Cs3Cr2I3Br6 [#160]
functional: PBE
density: 4.11 g/cm³
cohesive energy: 2.78 eV/atom

Mg3Ge [Fm-3m]
functional: PBEsol
density: 2.93 g/cm³
states at Fermi level: 0.38 per eV per atom

CaZnNI [#51]
functional: r2SCAN
density: 4.01 g/cm³
cohesive energy: 3.38 eV/atom

CaIn3 [#221]
functional: r2SCAN
density: 6.21 g/cm³
energy above competing phases: 29 meV/atom
cohesive energy: 2.74 eV/atom
states at Fermi level: 0.40 per eV per atom

NaCu4TeSe3 [#187], non-spin-polarized
functional: r2SCAN
density: 5.67 g/cm³
cohesive energy: 3.25 eV/atom
states at Fermi level: 0.27 per eV per atom

EuAuSi [#44]
functional: r2SCAN
density: 9.81 g/cm³
energy above competing phases: 18 meV/atom
cohesive energy: 4.19 eV/atom
states at Fermi level: 0.52 per eV per atom

N4S4O3 [#42]
functional: r2SCAN+D4
density: 2.08 g/cm³
energy above competing phases: 655 meV/atom

ScGa2 [#74]
functional: r2SCAN
density: 5.77 g/cm³
energy above competing phases: -17 meV/atom
cohesive energy: 3.86 eV/atom
states at Fermi level: 0.51 per eV per atom

Lu4YON4 [#87]
functional: PBE
density: 10.51 g/cm³
cohesive energy: 6.53 eV/atom
states at Fermi level: 0.14 per eV per atom

NaTiAs [#129]
functional: r2SCAN
density: 3.85 g/cm³
energy above competing phases: 99 meV/atom
cohesive energy: 3.60 eV/atom
states at Fermi level: 0.28 per eV per atom

Ca2CrMoO6 [#14]
functional: r2SCAN+U
density: 4.77 g/cm³
energy above competing phases: 3 meV/atom

stannous sulfate (SnSO4) [#62]
functional: r2SCAN+rVV10
density: 4.31 g/cm³
energy above competing phases: 54 meV/atom
cohesive energy: 4.51 eV/atom
measured: density = 4.185 g/cm³ (calculated from X-ray cell)